1. tetragonal CuZnHgBS4 (space group I-4): HSEsol elastic constant C33 116.8 GPa, elastic constant C44 52.55 GPa, highest Γ-point phonon frequency of the simulation cell 678.4 cm^-1, Voigt-Reuss-Hill Poisson ratio ν_VRH 0.309, longitudinal wave velocity of the polycrystalline aggregate 5.168 km/s, transverse acoustic velocity vT in polycrystalline form 2.715 km/s
2. tetragonal LaZn4Si3 (space group P4/mmm): GGA-PBEsol elastic constant C33 161.8 GPa, elastic constant C44 71.80 GPa, Voigt-Reuss-Hill Poisson ratio ν_VRH 0.259, longitudinal wave velocity of the polycrystalline aggregate 5.245 km/s, transverse acoustic velocity vT in polycrystalline form 2.992 km/s, Debye temperature from elastic constants 381.6 K